Computed values

We ran r2SCAN+U+rVV10 on InCrCl6 (C2, no. 5) (absolute temperature 300 K) and found that its frequency below which phonons contribute 50% of κL in 100 nm grains is 47 cm-1 and its frequency below which phonons contribute 90% of κL in 100 nm grains is 91 cm-1.
We ran r2SCAN+rVV10 on AgMgZn2Se4 (I-42m, no. 121) (absolute temperature 300 K) and found that its frequency below which phonons contribute 50% of κL in 100 nm grains is 39 cm-1 and its frequency below which phonons contribute 90% of κL in 100 nm grains is 101 cm-1.
When NaErGeO4 (Pnma) (at 300 K) is calculated with r²SCAN, the frequency below which phonons contribute 50% of κL in 100 nm grains is 69 cm-1 and the frequency below which phonons contribute 90% of κL in 100 nm grains is 177 cm-1.
We ran r²SCAN on SrAuScS3 (P21/m) (at 300 K) and found that its frequency below which phonons contribute 50% of κL in 100 nm grains is 64 cm-1 and its frequency below which phonons contribute 90% of κL in 100 nm grains is 197 cm-1.
When In2AlMoO6 (R3, no. 146) (absolute temperature 300 K) is calculated with r2SCAN+U, the frequency below which phonons contribute 50% of κL in 100 nm grains is 88 cm-1 and the frequency below which phonons contribute 90% of κL in 100 nm grains is 170 cm-1.
When BSe (R-3m) (at 300 K) is calculated with r2SCAN+rVV10, the frequency below which phonons contribute 50% of κL in 100 nm grains is 139 cm-1 and the frequency below which phonons contribute 90% of κL in 100 nm grains is 212 cm-1.
When OsGa3 (P42/mnm) (at 600 K) is calculated with r²SCAN, the frequency below which phonons contribute 50% of κL in 100 nm grains is 61 cm-1 and the frequency below which phonons contribute 90% of κL in 100 nm grains is 132 cm-1.
When MnPdO4 (C2/m, no. 12) (absolute temperature 600 K) is calculated with r2SCAN+U+rVV10, the frequency below which phonons contribute 50% of κL in 100 nm grains is 159 cm-1 and the frequency below which phonons contribute 90% of κL in 100 nm grains is 309 cm-1.
We ran r²SCAN on Ca2Zr7O16 (R-3, no. 148) (absolute temperature 600 K) and found that its frequency below which phonons contribute 50% of κL in 100 nm grains is 88 cm-1 and its frequency below which phonons contribute 90% of κL in 100 nm grains is 223 cm-1.